Calculated properties

- calcium iridium germanide (CaIrGe) in P21/c: r2SCAN Fermi-level DOS including spin-orbit effects 0.33 per eV per atom
- Sr-Cu-In compound Sr12Cu5In in Immm: r2SCAN partial DOS of Sr 4d states at E_F per eV and Sr atom 0.66, partial DOS of Cu 3d states at E_F per eV and Cu atom 0.035, partial DOS of In 5s states at E_F per eV and In atom 0.004, partial DOS of In 5p states at E_F per eV and In atom 1.15
- chalcopyrite-type CuPN2 (100)/hexagonal Na3Sb (0001) junction: r2SCAN+rVV10 with HSE06 band edges barrier height for holes going from CuPN2 to Na3Sb -0.73 eV, barrier height for electrons going from Na3Sb to CuPN2 1.67 eV
- orthorhombic lanthanum ytterbium oxide in Pnma: r2SCAN E_above_hull 0.0 meV per atom, cohesive energy 6.47 eV/atom, crystallographic density D_x 8.10 g/cc, E_form (SOC) -3.602 eV/atom
- Li4Ni3Cr3Te2O16 in Cm: r2SCAN+U mean Bader basin volume V_Bader of Li 3.0 Å3, mean Bader basin volume V_Bader of Ni 8.5 Å3, mean Bader basin volume V_Bader of Cr 7.6 Å3, mean Bader basin volume V_Bader of Te 8.9 Å3, mean Bader basin volume V_Bader of O 12.8 Å3
- Cr-Cu-Sn compound CrCu4Sn in F-43m: r2SCAN colour parameter L* 87, redness (a*) -3, yellowness (b*) 7, chroma C* 8
- CuSeS3 in P-1: r2SCAN+rVV10 magnetic moment 0.00 Bohr magnetons per atom
- orthorhombic La2TiO5 (100)/tetragonal BiOBr (001) junction: r2SCAN+rVV10 with HSE06 band edges barrier height for holes going from La2TiO5 to BiOBr -0.113 eV, barrier height for electrons going from BiOBr to La2TiO5 2.19 eV
- Ca-Cu-Au-Ga compound CaCuAu4Ga2 in R-3m: r2SCAN maximum ρλ over the transport axes 24.6 ×10⁻¹⁶ Ω m²
- potassium iron oxide (K4Fe2O5) in P21/c: r2SCAN+U specific heat at constant volume at 298 K 0.669 J/(g K)
- CrTi2HfC2N2 in Cm, 4 + 4 superlattice: PBEsol ΔE_f -1.14 eV/atom
- Sn-Zr compound SnZr3 in I4/mmm: PBEsol lowest optical phonon frequency at Γ (imaginary shown as negative) 127.4 cm-1
- lanthanum yttrium scandium selenide (La2YScSe6) in P21/c: r2SCAN+rVV10 first moment of the normalized lanthanum partial phonon density of states 98 cm-1, first moment of the normalized yttrium partial phonon density of states 152 cm-1, first moment of the normalized scandium partial phonon density of states 205 cm-1, first moment of the normalized selenium partial phonon density of states 132 cm-1
- cadmium beryllium sulfide (Cd6BeS7) in R3m: HSE06 calculated minimum vertical band gap 2.306 eV
- sodium vanadium chloride (Na5V3Cl12) in P-62m: HSE06 calculated band-gap energy 0.00 eV
- CuNbO3 in C2/m, (110) surface, ending in O over O and Cu, from the bulk band edges: HSE06 surface EA 4.38 eV